First-principles data

When a C monovacancy (VC) in 27R-silicon carbide (Wyckoff 3a (0, 0, 0.25), at the chemical potential limit that most favors the defect) is calculated with r2SCAN with HSE06 band edges, the formation energy with Fermi level at valence band top (charge +2) is 0.51 eV, the formation energy with Fermi level at valence band top (charge +1) is 2.19 eV, the formation energy with Fermi level at valence band top (charge 0) is 4.20 eV, the formation energy with Fermi level at valence band top (charge -1) is 6.99 eV and the formation energy with Fermi level at valence band top (charge -2) is 9.86 eV.
We ran r2SCAN with HSE06 band edges on a Ge monovacancy (VGe) in Cd1 Cu2 Ge1 S2 Te2 (C2, #5) (optimal growth conditions for forming the defect) and found that its formation energy with Fermi level at valence band top (charge +2) is 1.65 eV, its formation energy with Fermi level at valence band top (charge +1) is 2.07 eV, its formation energy with Fermi level at valence band top (charge -1) is 3.14 eV, its formation energy with Fermi level at valence band top (charge -2) is 3.66 eV, its formation energy with Fermi level at valence band top (charge -3) is 4.94 eV and its formation energy with Fermi level at valence band top (charge -4) is 6.49 eV.
We ran r2SCAN with HSE06 band edges on Cs vacancy in CsNaTiO3 (Cmcm) (in the growth that favours it most) (remark: further charges may be stable) and found that its formation energy with Fermi level at valence band top (charge 0) is 2.08 eV and its formation energy with Fermi level at valence band top (charge -1) is 2.94 eV.
When a Ca-on-Al antisite (CaAl) in Al1 Ca3 P3 (Pnma, #62) (optimal growth conditions for forming the defect) is calculated with r2SCAN with HSE06 band edges (remark: further charges may be stable), the formation energy with Fermi level at valence band top (charge +1) is 1.73 eV, the formation energy with Fermi level at valence band top (charge 0) is 1.47 eV and the formation energy with Fermi level at valence band top (charge -1) is 1.74 eV.
We ran r2SCAN+rVV10 with HSE06 band edges on S on Se's site in Ge4SeS3 (P-1) (in the growth that favours it most) and found that its formation energy with Fermi level at valence band top (charge 0) is -0.04 eV.
We ran r2SCAN with HSE06 band edges on a Sr-on-Ba antisite (SrBa) in Ba2 O6 Se1 Sr1 (Fm-3m, #225) (optimal growth conditions for forming the defect) (remark: further charges may be stable) and found that its formation energy with Fermi level at valence band top (charge 0) is 0.36 eV.
We ran r2SCAN with HSE06 band edges on a Ti monovacancy (VTi) in B2 O6 Ti1 Zn1 (P2_1/c, #14) (optimal growth conditions for forming the defect) and found that its formation energy with Fermi level at valence band top (charge -3) is 13.12 eV and its formation energy with Fermi level at valence band top (charge -4) is 15.38 eV.
When Al on Zn's site in HgZnS2 (Cm) (site 2a at 0.49 0 0.48, in the growth that favours it most) is calculated with r2SCAN with HSE06 band edges, the formation energy with Fermi level at valence band top (charge +1) is -1.05 eV and the formation energy with Fermi level at valence band top (charge 0) is 0.46 eV.
When Na on Ca's site in rock-salt CaS (Fm-3m) (in the growth that favours it most) is calculated with r2SCAN with HSE06 band edges (remark: further charges may be stable), the formation energy with Fermi level at valence band top (charge +1) is 1.55 eV, the formation energy with Fermi level at valence band top (charge 0) is 1.09 eV and the formation energy with Fermi level at valence band top (charge -1) is 1.47 eV.
When Sn on In's site in CaIn2S4 (Cccm) (in the growth that favours it most) is calculated with r2SCAN with HSE06 band edges, the formation energy with Fermi level at valence band top (charge +1) is -1.36 eV, the formation energy with Fermi level at valence band top (charge 0) is 0.84 eV and the formation energy with Fermi level at valence band top (charge -1) is 3.10 eV.
When a native Ti interstitial (Ti_i) in α-bismuth tetratitanate (optimal growth conditions for forming the defect) is calculated with r2SCAN with HSE06 band edges (remark: further charges may be stable), the formation energy with Fermi level at valence band top (charge +4) is -7.27 eV, the formation energy with Fermi level at valence band top (charge +2) is -0.41 eV, the formation energy with Fermi level at valence band top (charge +1) is 2.44 eV and the formation energy with Fermi level at valence band top (charge 0) is 5.36 eV.
We ran r2SCAN with HSE06 band edges on interstitial Li in α-PbO2 (Pbcn) (in equilibrium with the phases into which the crystal would decompose) (remark: further charges may be stable; Its formation energy is below zero at every Fermi level, so either the crystal takes up this defect in bulk, or a competing phase that would limit it isn't listed) and found that its formation energy with Fermi level at valence band top (charge +1) is -1.86 eV.
We ran r2SCAN with HSE06 band edges on a Br atom occupying a S lattice site (BrS) in B1 Rb1 S3 (P2_1/c, #14) (4e (0.06, 0.7, 0.87), under optimal growth conditions for forming this defect) (remark: further charges may be stable) and found that its formation energy with Fermi level at valence band top (charge +1) is 0.57 eV, its formation energy with Fermi level at valence band top (charge 0) is 2.06 eV and its formation energy with Fermi level at valence band top (charge -1) is 3.46 eV.
When a N atom occupying a P lattice site (NP) in 2H-gallium phosphide (optimal growth conditions for forming the defect) is calculated with r2SCAN with HSE06 band edges, the formation energy with Fermi level at valence band top (charge 0) is 1.29 eV, the formation energy with Fermi level at valence band top (charge -1) is 3.52 eV and the formation energy with Fermi level at valence band top (charge -2) is 6.08 eV.
When a Se-on-S antisite (SeS) in Mo1 S4 Se2 W2 (P-6m2, #187) (2h site at (1/3, 2/3, 0.25), under growth conditions most favorable to the defect) is calculated with r2SCAN+rVV10 with HSE06 band edges, the formation energy with Fermi level at valence band top (charge 0) is -0.02 eV.
We ran r2SCAN with HSE06 band edges on a N-on-B antisite (NB) in Al7 B1 N8 (Cm, #8) (optimal growth conditions for forming the defect) and found that its formation energy with Fermi level at valence band top (charge +2) is 3.80 eV, its formation energy with Fermi level at valence band top (charge +1) is 4.72 eV, its formation energy with Fermi level at valence band top (charge 0) is 6.66 eV, its formation energy with Fermi level at valence band top (charge -1) is 8.64 eV and its formation energy with Fermi level at valence band top (charge -2) is 12.29 eV.
When an I monovacancy (VI) in I1 Ta1 Te4 (P-1, #2) (reservoirs: phases into which the host would decompose) is calculated with r2SCAN+rVV10 with HSE06 band edges, the formation energy with Fermi level at valence band top (charge +3) is 0.36 eV, the formation energy with Fermi level at valence band top (charge +1) is 0.00 eV and the formation energy with Fermi level at valence band top (charge 0) is 0.67 eV.
We ran r2SCAN+rVV10 with HSE06 band edges on Ga vacancy in Ga4SnSb2Se (I-42m) (in the growth that favours it most) and found that its formation energy with Fermi level at valence band top (charge +1) is 1.92 eV, its formation energy with Fermi level at valence band top (charge -1) is 2.08 eV, its formation energy with Fermi level at valence band top (charge -2) is 2.68 eV and its formation energy with Fermi level at valence band top (charge -3) is 3.24 eV.
When a Zn-on-N antisite (ZnN) in N2 Sr2 Zn1 (I4/mmm, #139) (optimal growth conditions for forming the defect) is calculated with r2SCAN with HSE06 band edges, the formation energy with Fermi level at valence band top (charge +1) is 1.20 eV, the formation energy with Fermi level at valence band top (charge 0) is 2.50 eV, the formation energy with Fermi level at valence band top (charge -1) is 4.06 eV and the formation energy with Fermi level at valence band top (charge -2) is 6.29 eV.
When a C atom occupying a N lattice site (CN) in Al1 In1 N2 (I-42d, #122) (reservoirs: phases into which the host would decompose) is calculated with r2SCAN with HSE06 band edges, the formation energy with Fermi level at valence band top (charge +3) is 2.25 eV, the formation energy with Fermi level at valence band top (charge +2) is 3.00 eV, the formation energy with Fermi level at valence band top (charge 0) is 3.89 eV and the formation energy with Fermi level at valence band top (charge -1) is 5.36 eV.
When an Al atom occupying a Ge lattice site (AlGe) in Cd1 Cu2 Ge1 Se2 Te2 (C2, #5) (optimal growth conditions for forming the defect) is calculated with r2SCAN+rVV10 with HSE06 band edges, the formation energy with Fermi level at valence band top (charge 0) is 0.92 eV and the formation energy with Fermi level at valence band top (charge -1) is 0.96 eV.
We ran r2SCAN with HSE06 band edges on a Ge atom occupying a P lattice site (GeP) in Mg3 P8 Si6 (P4_332, #212) (8c site (0.35, 0.35, 0.35), most favorable growth conditions for this defect) and found that its formation energy with Fermi level at valence band top (charge +1) is 1.40 eV, its formation energy with Fermi level at valence band top (charge 0) is 1.58 eV and its formation energy with Fermi level at valence band top (charge -1) is 2.26 eV.
We ran r2SCAN with HSE06 band edges on an Ag monovacancy (VAg) in Ag4 Rb2 S3 (C2/m, #12) (4i site, fractional coordinates 0.49, 0, 0.63, growth regime where this defect forms most readily) and found that its formation energy with Fermi level at valence band top (charge 0) is 0.46 eV and its formation energy with Fermi level at valence band top (charge -1) is 0.49 eV.
When a Mn atom occupying a Mo lattice site (MnMo) in scheelite-type calcium molybdate (I4_1/a, #88) (optimal growth conditions for forming the defect) is calculated with r2SCAN with HSE06 band edges (remark: further charges may be stable), the formation energy with Fermi level at valence band top (charge +1) is 0.04 eV, the formation energy with Fermi level at valence band top (charge 0) is 1.65 eV, the formation energy with Fermi level at valence band top (charge -1) is 4.22 eV and the formation energy with Fermi level at valence band top (charge -3) is 14.90 eV.
When an O monovacancy (VO) in β-hafnium molybdate (C2/c, #15) (8f site at (0.13, 0.46, 0.66), most favorable growth conditions for the defect) is calculated with r2SCAN with HSE06 band edges (remark: further charges may be stable), the formation energy with Fermi level at valence band top (charge +2) is -4.22 eV and the formation energy with Fermi level at valence band top (charge +1) is -1.79 eV.
When a native Sb interstitial (Sb_i) in La1 Sb3 Te6 (P2_1/m, #11) (optimal growth conditions for forming the defect) is calculated with r2SCAN+rVV10 with HSE06 band edges (remark: further charges may be stable), the formation energy with Fermi level at valence band top (charge +3) is 0.41 eV, the formation energy with Fermi level at valence band top (charge +2) is 0.74 eV and the formation energy with Fermi level at valence band top (charge +1) is 1.06 eV.
When an As atom occupying a Se lattice site (AsSe) in Ag2 Se3 Si1 (P2_1/c, #14) (4e (0.34, 0.18, 0.02), under optimal growth conditions for forming this defect) is calculated with r2SCAN with HSE06 band edges, the formation energy with Fermi level at valence band top (charge +1) is 1.44 eV, the formation energy with Fermi level at valence band top (charge 0) is 0.86 eV and the formation energy with Fermi level at valence band top (charge -1) is 1.58 eV.
When a Li atom occupying a Be lattice site (LiBe) in Be1 O4 Zn3 (Pmn2_1, #31) (optimal growth conditions for forming the defect) is calculated with r2SCAN with HSE06 band edges (remark: further charges may be stable), the formation energy with Fermi level at valence band top (charge +1) is 2.34 eV, the formation energy with Fermi level at valence band top (charge 0) is 1.74 eV and the formation energy with Fermi level at valence band top (charge -1) is 2.54 eV.
When a Cl atom occupying an O lattice site (ClO) in Bi2Ti2O7 (bismuth pyrotitanate) (C2/m, #12) (Wyckoff position 8j (0.23, 0.33, 0.74), chemical potential limit giving the lowest defect formation energy) is calculated with r2SCAN with HSE06 band edges (remark: further charges may be stable), the formation energy with Fermi level at valence band top (charge +1) is -0.94 eV and the formation energy with Fermi level at valence band top (charge 0) is 2.06 eV.
We ran r2SCAN with HSE06 band edges on a Cl atom occupying an O lattice site (ClO) in Te2O5 (ditellurium pentoxide) (P2_1, #4) (Wyckoff position 2a at (0.12, 0.35, 0.49), chemical potentials set by the host's decomposition phases) and found that its formation energy with Fermi level at valence band top (charge +1) is -0.22 eV and its formation energy with Fermi level at valence band top (charge -1) is 4.96 eV.
We ran r2SCAN with HSE06 band edges on an Al atom occupying a Mg lattice site (AlMg) in Mg2 P4 Si1 Sn1 (I-4, #82) (Wyckoff 2a (0, 0, 0), at the chemical potential limit that most favors the defect) (remark: further charges may be stable) and found that its formation energy with Fermi level at valence band top (charge +1) is -0.96 eV.
We ran r2SCAN with HSE06 band edges on a Ga monovacancy (VGa) in As3 Ga5 S3 (Pmm2, #25) (Wyckoff 1a (0, 0, 0), at the chemical potential limit that most favors the defect) and found that its formation energy with Fermi level at valence band top (charge +1) is 1.90 eV, its formation energy with Fermi level at valence band top (charge 0) is 2.81 eV, its formation energy with Fermi level at valence band top (charge -2) is 3.54 eV and its formation energy with Fermi level at valence band top (charge -3) is 4.70 eV.